According to HSEsol, MnCrVO6 (space group #113) has a calculated band gap of 1.41 eV.
According to r²SCAN, sibirskite (CaBO2(OH)) (evaluated at temperature T = 300 K) has a lattice thermal conductivity within one 100 nm grain (a) of 4.5 W/(m K), a lattice thermal conductivity within one 100 nm grain (b) of 3.8 W/(m K) and a lattice thermal conductivity within one 100 nm grain (c) of 3.7 W/(m K).
According to r²SCAN+rVV10, Y3In3HfTe8 (space group #166) has a plasma frequency of 0.63 eV, a rms Fermi velocity of 2.98 ×10⁵ m/s, a resistivity times mean free path of 425 ×10⁻¹⁶ Ω m², a lowest plasma frequency of 0.60 eV, a highest plasma frequency of 0.65 eV and a resistivity times mean free path along best axis of 378 ×10⁻¹⁶ Ω m².
According to r²SCAN, Sb3O4F (space group #14) (evaluated at temperature T = 300 K) has a lattice thermal conductivity within one 100 nm grain (a) of 1.2 W/(m K), a lattice thermal conductivity within one 100 nm grain (b) of 1.1 W/(m K) and a lattice thermal conductivity within one 100 nm grain (c) of 1.1 W/(m K).
At the r²SCAN+rVV10 level, MgSb2Te4 (space group C2/m) shows a field gradient Vzz (Mg) of 0.88 ×10²¹ V/m², a field gradient's asymmetry (Mg) of 0.14, a quadrupole coupling size (Mg) of 4.23 MHz, a highest NQR line (Mg) of 1.26 MHz, a field gradient Vzz (Sb) of 3.07 ×10²¹ V/m² and a field gradient's asymmetry (Sb) of 0.60.
According to r²SCAN+rVV10, RbKS (space group #62) has a rms displacement along one axis at 0 K (Rb) of 0.058 Å, a rms displacement along one axis at 0 K (K) of 0.064 Å and a rms displacement along one axis at 0 K (S) of 0.064 Å.
At the PET-OMat-S (machine-learned potential) level, KMnS2 (space group I-4m2) (remark: not the ground state) shows a lowest optical phonon at the zone centre (negative if imaginary) of 95.55 cm⁻¹.
At the r²SCAN level, BaTcO3 (space group Pm-3m) shows a net moment of 0.00 μB/atom.
According to G0W0@r²SCAN, Sc2AgAl (space group #225) has a lifetime of electrons at 2 eV by G0W0 of 3.01 fs, an inelastic mean free path of electrons at 2 eV by G0W0 of 0.9 nm, an inelastic mean free path of electrons at 5 eV by G0W0 of 0.3 nm, a lifetime of holes at 2 eV by G0W0 of 2.8 fs and an inelastic mean free path of holes at 2 eV by G0W0 of 1.9 nm.
According to r²SCAN, Li2PaTi2S6 (space group C2/m) has a field gradient Vzz (Li) of 0.02 ×10²¹ V/m², a field gradient Vzz (Ti) of 0.83 ×10²¹ V/m², a field gradient's asymmetry (Ti) of 0.36, a quadrupole coupling size (Ti) of 4.97 MHz and a highest NQR line (Ti) of 1.05 MHz.
At the r²SCAN+rVV10 level, Ag2AsTeS4 (space group #1) shows a band centre from the Fermi level (filled shells, Te 5s) of -11.78 eV, an electrons per atom (filled shells, Te 5p) of 3.6, a band centre from the Fermi level (filled shells, Te 5p) of -3.99 eV, an electrons per atom (filled shells, S 3p) of 4.6 and a band centre from the Fermi level (filled shells, S 3p) of -3.23 eV.
According to r²SCAN, Al4N2PAs (space group Cm) has a density of 3.240 g/cm³, a mean distance to the nearest neighbour of 2.038 Å, a lattice constant a of 11.89 Å, a lattice constant b of 3.490 Å, a lattice constant c of 6.062 Å and a β of the conventional cell of 99.72 °.
According to r²SCAN, Sr2MgGa (space group #225) has an elastic constant (C11) of 38.8 GPa, an elastic constant (C12) of 20.1 GPa and an elastic constant (C44) of 26.9 GPa.
According to r²SCAN, Ti4Cu2O (space group #227) has a mean Bader charge (Ti) of 1.12 e, a mean Bader charge (Cu) of -1.49 e and a mean Bader charge (O) of -1.48 e.
At the PET-OMat-S (machine-learned potential) level, Sc6Ag4AlIn (space group I4/mmm) shows a lowest optical phonon at the zone centre (negative if imaginary) of 43.69 cm⁻¹.
At the r²SCAN level, Al2SSe2 (space group Cc) shows a lowest optical phonon at the zone centre (negative if imaginary) of 73.98 cm⁻¹, a mean electronic relative permittivity of 4.987 and a long-wavelength refractive index (mean over directions) of 2.233.
According to rev-vdW-DF2, L11 PtPd (space group #166) has an energy of formation of -0.03 eV/atom.
At the PBEsol level, TaW3Mo2 (space group Cmm2) shows a phonon-limited resistivity at 300 K of 6.0 μΩ cm.
According to r²SCAN, MoPd2Pt3 (space group #65) has a bulk modulus of 250 GPa.
At the r²SCAN level, LaCuSnSe2S (space group #63) shows an energy above hull of 120 meV/atom, a cohesive energy of 4.31 eV/atom, a density of 5.73 g/cm³ and a formation energy with spin-orbit coupling of -1.122 eV/atom.
At the r²SCAN+D3(BJ) level, V2CAs2 (space group R-3m) shows a lattice constant a of 2.969 Å, a lattice constant c of 28.63 Å, a density of 6.011 g/cm³, a mean distance to the nearest neighbour of 2.252 Å, a shortest distance from As to its first shell of neighbours of 2.579 Å and a longest distance from As to its first shell of neighbours of 2.579 Å.
According to PBEsol, Cs2GeF2Cl4 (space group #139) (remark: doubtful: two programs disagree under PBEsol) has a birefringence (extraordinary less ordinary index) of -0.065.
At the HSE06 level, O on F's site in CaF2 (space group Fm-3m) shows a zero phonon line (electron capture at charge 0) of 5.22 eV, a relaxation energy (electron capture at charge 0) of 2.00 eV, a mean phonon energy (electron capture at charge 0) of 42 meV, a lower bound on the Huang Rhys factor (electron capture at charge 0) of 47.5, a classical barrier to nonradiative capture (electron capture at charge 0) of 1.30 eV and an emission peak if radiative (electron capture at charge 0) of 3.22 eV.
At the r²SCAN level, a (111)-oriented surface of ZrO2 (space group #205) shows a surface ionization energy of 7.37 eV.